DFT results

r²SCAN run on Sm2SiO4Se (Pbcm) finished: average self-force constant of Sm = 186 N/m, average self-force constant of Si = 721 N/m, average self-force constant of O = 276 N/m, average self-force constant of Se = 93 N/m
AM05 run on Ba2FeAgO6 (Fm-3m) (remark: not the ground state) finished: net spin moment = 0.4 μ_B/atom
r2SCAN+rVV10 run on orthorhombic Pd2B(010) on SnSe(010) (Cmcm) finished: shortest interfacial contact distance = 2.61 Å, interface dipole potential = 0.57 eV
HSE06 run on AlCrTaO6(1 0 0) surface (P42nm), top layer 3 O, then AlCrTa, from the bulk band edges finished: surface EA = 5.8 eV